Calculated properties

Ti2Ir2Co2ZnAl [P-4m2] by DFT-PBEsol → cell volume V (8 atoms) 104.4 Å³
W3CP2 [R32] by DFT-PBEsol → volume of the conventional unit cell (hexagonal axes, 18 atoms) 233.4 Å³, volume per atom 12.97 Å³
wurtzite-derived Mg2SbN3 by vdW-DF3-opt1 → unit cell volume (24 atoms) 326.8 Å³
HgBrI [P-4m2] by PET-MAD-S 1.6+D3(BJ) (machine-learned potential) → volume of the conventional unit cell (6 atoms) 218.5 Å³
Zr3IrGa5 [P-62m] by PET-OMat-S (machine-learned potential) → cell volume V 159.6 Å³, number of atoms in the cell 9, volume per atom 17.73 Å³
orthorhombic Cu2CdGeS4 by r2SCANh → cell volume 316.5 Å³, number of atoms in the cell 16, volume per atom 19.78 Å³
MgPtAu4 [C2/c] by DFT-r2SCAN → unit-cell volume (24 atoms) 406.6 Å³, volume per atom 16.94 Å³
TaMo5 [Cmmm] by DFT-r2SCAN → unit-cell volume 191.6 Å³, number of formula units Z 2, volume per atom 15.97 Å³